Calculated properties

1. Li2AgSbBr6 (R3): r2SCAN+rVV10 electron mass (in the ab plane) 1.6 m_e, electron mass (along c) 0.88 m_e